Computed values

Th2Pd (I4/mcm) by r²SCAN -> minimum over directions of the r2SCAN phonon-limited resistivity ρ at 300 K 49.77 uOhm cm